First-principles data

Task: estimate the r2SCAN meta-GGA result for cubic aluminum monophosphide (+2.25% [001]/[110] shear strain).
Answer: energy relative to the unstrained structure 2.119 meV per atom and shear stress component 1.500 GPa

Q: What does DFT (PBEsol) give for ordered In0.75Al0.25P0.5Sb0.5 (space group R3m, rhombohedral) (+0.5% strain applied along the [11-20] axis)?
A: The energy relative to the unstrained structure is 0.066 meV per atom and the uniaxial stress (+ tensile, − compressive) is 0.230 GPa.

Q: What does non-SCC DFTB (tight binding) give for c-boron nitride (-3% strain applied along the [110] axis)?
A: The energy relative to the unstrained structure is 13.07 meV per atom and the uniaxial stress (+ tensile, − compressive) is -23.02 GPa.

Q: What does MACE-MPA-0 (machine-learned potential) give for zincblende indium monophosphide (space group F-43m, cubic) ((110) biaxial strain, ε = -2%)?
A: The energy relative to the unstrained structure is 8.217 meV per atom and the mean in-plane stress σ_∥ (positive = tensile) is -2.479 GPa.

Task: estimate the MACE-MPA-0+D3(BJ) (machine-learned potential) result for wurtzite boron monophosphide (space group P6_3mc, hexagonal) ((11-20) biaxial strain, ε = +0.8%).
Answer: energy relative to the unstrained structure 1.586 meV per atom and mean in-plane stress σ_∥ (positive = tensile) 2.738 GPa

Task: estimate the DFT (PBEsol) result for Sc6InN7 (space group R-3m) (-1.5% biaxial strain in the (0001) plane).
Answer: energy relative to the unstrained structure 8.200 meV per atom and mean in-plane stress σ_∥ (positive = tensile) -7.617 GPa

Q: What does r2SCAN meta-GGA give for trimagnesium diantimonide (space group P-3m1, trigonal) (+3% biaxial strain in (0001), no Poisson relaxation)?
A: The energy relative to the unstrained structure is 16.61 meV per atom and the mean in-plane stress σ_∥ (positive = tensile) is 3.183 GPa.

Q: What does MACE-MPA-0 (machine-learned potential) give for Fe2CoPt3Ni2 (space group Pmm2, orthorhombic) ((001) biaxial strain, ε = +1%)?
A: The energy relative to the unstrained structure is 2.331 meV per atom and the mean in-plane stress σ_∥ (positive = tensile) is 2.784 GPa.

Task: estimate the PET-MAD-S 1.6 (machine-learned potential) result for wurtzite AlN (space group P63mc) (+1% biaxial strain in the (10-10) plane).
Answer: energy relative to the unstrained structure 2.603 meV per atom and mean in-plane stress σ_∥ (positive = tensile) 3.946 GPa

Task: estimate the PBEsol+D3(BJ) result for rock-salt NaBr (space group Fm-3m) (+2% biaxial strain in the (111) plane).
Answer: energy relative to the unstrained structure 2.035 meV per atom and mean in-plane stress σ_∥ (positive = tensile) 0.715 GPa

Q: What does MACE-MPA-0 (machine-learned potential) give for cubic boron monoarsenide (+1.5% strain applied along the [111] axis)?
A: The energy relative to the unstrained structure is 2.476 meV per atom and the uniaxial stress (+ tensile, − compressive) is 3.869 GPa.

Task: estimate the DFT (PBE) result for B2 ruthenium monosilicide (-0.75% strain applied along the [110] axis).
Answer: energy relative to the unstrained structure 0.417 meV per atom and uniaxial stress (+ tensile, − compressive) -1.569 GPa

Q: What does PET-OMat-S (machine-learned potential) give for ordered CdS0.5Te0.5 (space group P-4m2, tetragonal) ((001) biaxial strain, ε = +1.5%)?
A: The energy relative to the unstrained structure is 1.921 meV per atom and the mean in-plane stress σ_∥ (positive = tensile) is 0.647 GPa.

Task: estimate the DFT (PBEsol) result for α-quartz silicon(IV) oxide (space group P3_121, trigonal) ((0001) biaxial strain, ε = +1.5%).
Answer: energy relative to the unstrained structure 0.798 meV per atom and mean in-plane stress σ_∥ (positive = tensile) 1.047 GPa

Task: estimate the Tersoff (force field) result for wurtzite zinc monoxide (space group P6_3mc, hexagonal) ((0001) biaxial strain, ε = +0.5%).
Answer: energy relative to the unstrained structure 0.405 meV per atom and mean in-plane stress σ_∥ (positive = tensile) 1.100 GPa

Q: What does SevenNet-l3i5+D3(BJ) (machine-learned potential) give for HfSiC2 (space group P3m1, trigonal) ((0001) biaxial strain, ε = -0.8%)?
A: The energy relative to the unstrained structure is 0.894 meV per atom and the mean in-plane stress σ_∥ (positive = tensile) is -1.404 GPa.